First-principles data

Within HSE06 hybrid DFT, Ca₃InN₃ [P6₃/m, hexagonal] is found to have a lattice thermal conductivity in its best direction at 300 K by the Boltzmann equation in HSE06 of 5.31 W/(m K) and a rise in the lattice thermal conductivity in HSE06 at 300 K with one isotope of each element of 0.5 %.
InGa₇N₈ [Cm, monoclinic] was studied in HSE06 hybrid DFT, where its lattice thermal conductivity in its best direction at 300 K by the Boltzmann equation in HSE06 equals 103.72 W/(m K) and its rise in the lattice thermal conductivity in HSE06 at 300 K with one isotope of each element equals 13.2 %.
Within HSE06 hybrid DFT, LaNdO₂(O₂) [Cm, monoclinic] (temperature: 300) is found to have a lattice thermal conductivity in its best direction at 300 K by the Boltzmann equation in HSE06 of 9.47 W/(m K), a mean lattice thermal conductivity with one isotope of each element at 300 K by the Boltzmann equation in HSE06 of 8.48 W/(m K), a share of the heat-carrying phonons' scattering that is by four-phonon collisions at 300 K by the Boltzmann equation in HSE06 of 4.8 %, a free path beyond which half of the heat is carried at 300 K by the Boltzmann equation in HSE06 of 32.4 nm, a lattice thermal conductivity along a at 300 K by the Boltzmann equation in HSE06 of 9.15 W/(m K) and a lattice thermal conductivity along b at 300 K by the Boltzmann equation in HSE06 of 9.35 W/(m K).
Within HSE06 hybrid DFT, 2H-AgCoO₂ [P6₃/mmc, hexagonal] (temperature: 300) is found to have a lattice thermal conductivity in its best direction at 300 K by the Boltzmann equation in HSE06 of 99.72 W/(m K), a mean lattice thermal conductivity with one isotope of each element at 300 K by the Boltzmann equation in HSE06 of 83.40 W/(m K), a share of the heat-carrying phonons' scattering that is by four-phonon collisions at 300 K by the Boltzmann equation in HSE06 of 9.0 %, a free path beyond which half of the heat is carried at 300 K by the Boltzmann equation in HSE06 of 100.6 nm, a lattice thermal conductivity along a at 300 K by the Boltzmann equation in HSE06 of 99.72 W/(m K) and a lattice thermal conductivity along b at 300 K by the Boltzmann equation in HSE06 of 99.72 W/(m K).
CuHg₂AlS₄ [I4̄, tetragonal] was studied in HSE06 hybrid DFT, where its lattice thermal conductivity in its best direction at 300 K by the Boltzmann equation in HSE06 equals 1.40 W/(m K).